PET-OMat-S (machine-learned potential) gives Lu₃Pd₆Ag₂Au in C2/m a unit-cell volume (24 atoms) of 420.5 Å³ and a volume per atom of 17.52 Å³.

HSE12s gives Hf₄Zr₂C₃O₂ in C2 a unit-cell volume of 292.2 Å³ and a number of atoms in the cell of 22.